First-principles data

| crystal | space group | case | theory | remark | result |
|---|---|---|---|---|---|
| silicon(IV) sulfide | P2_1/c, no. 14 | O dopant on a S site (OS), on the 4e position, fractional coordinates 0.25, 0.14, 0.49 | r²SCAN+rVV10 with HSE06 band edges | - | zero phonon line (electron capture at charge +1) 3.91 eV; relaxation energy (electron capture at charge +1) 0.46 eV; mean phonon energy (electron capture at charge +1) 48 meV; lower bound on the Huang Rhys factor (electron capture at charge +1) 9.6; classical barrier to nonradiative capture (electron capture at charge +1) 6.52 eV; emission peak if radiative (electron capture at charge +1) 3.45 eV |
| barium calcium carbonate | P321, no. 150 | O vacancy (VO), Wyckoff position 6g (0.19, 0.51, 0.64) | r²SCAN with HSE06 band edges | further charges may be stable | zero phonon line (electron capture at charge +1) 3.74 eV; relaxation energy (electron capture at charge +1) 1.95 eV; mean phonon energy (electron capture at charge +1) 99 meV; classical barrier to nonradiative capture (electron capture at charge +1) 0.41 eV; emission peak if radiative (electron capture at charge +1) 1.79 eV; emission width at 300 K (electron capture at charge +1) 1.06 eV |
| dibarium germanate | P2_1/c, no. 14 | Al dopant on a Ge site (AlGe) | r²SCAN with HSE06 band edges | further charges may be stable | zero phonon line (electron capture at charge 0) 4.43 eV; relaxation energy (electron capture at charge 0) 1.05 eV; mean phonon energy (electron capture at charge 0) 46 meV; lower bound on the Huang Rhys factor (electron capture at charge 0) 22.8; classical barrier to nonradiative capture (electron capture at charge 0) 2.72 eV; emission peak if radiative (electron capture at charge 0) 3.38 eV |
| 2H-tungsten disulphide | - | Zn at an interstitial site (Zn(i)) | DD-RSH-CAM | further charges may be stable | zero phonon line (electron capture at charge +2) 0.98 eV; relaxation energy (electron capture at charge +2) 0.04 eV; emission peak if radiative (electron capture at charge +2) 0.95 eV; emission width at 300 K (electron capture at charge +2) 0.10 eV |
| defect chalcopyrite CdAl2Te4 | I-4, no. 82 | N dopant on a Te site (NTe) | r²SCAN+rVV10 with HSE06 band edges | further charges may be stable | zero phonon line (electron capture at charge 0) 2.05 eV; relaxation energy (electron capture at charge 0) 0.44 eV; mean phonon energy (electron capture at charge 0) 20 meV; lower bound on the Huang Rhys factor (electron capture at charge 0) 21.7; classical barrier to nonradiative capture (electron capture at charge 0) 1.48 eV; emission peak if radiative (electron capture at charge 0) 1.61 eV |
| hafnium molybdate | P-31c, no. 163 | F dopant on an O site (FO), Wyckoff 12i, at 0.05 0.36 0.8 in direct coordinates | r²SCAN+rVV10 with HSE06 band edges | further charges may be stable | zero phonon line (hole capture at charge 0) 3.76 eV; relaxation energy (hole capture at charge 0) 0.95 eV; mean phonon energy (hole capture at charge 0) 87 meV; emission peak if radiative (hole capture at charge 0) 2.81 eV; emission width at 300 K (hole capture at charge 0) 0.70 eV |
| monoclinic Y₂Ba₂O₅ | C2/m | Mn on the Y site | r²SCAN with HSE06 band edges | further charges may be stable | zero phonon line (hole capture at charge -1) 2.44 eV; relaxation energy (hole capture at charge -1) 1.31 eV; mean phonon energy (hole capture at charge -1) 45 meV; lower bound on the Huang Rhys factor (hole capture at charge -1) 29.1; classical barrier to nonradiative capture (hole capture at charge -1) 0.24 eV; emission peak if radiative (hole capture at charge -1) 1.13 eV |
| ilmenite zinc tin trioxide | - | Ni dopant on a Sn site (NiSn) | r²SCAN with HSE06 band edges | further charges may be stable | zero phonon line (hole capture at charge -1) 2.48 eV; relaxation energy (hole capture at charge -1) 0.86 eV; mean phonon energy (hole capture at charge -1) 49 meV; lower bound on the Huang Rhys factor (hole capture at charge -1) 17.7; classical barrier to nonradiative capture (hole capture at charge -1) 0.76 eV; emission peak if radiative (hole capture at charge -1) 1.62 eV |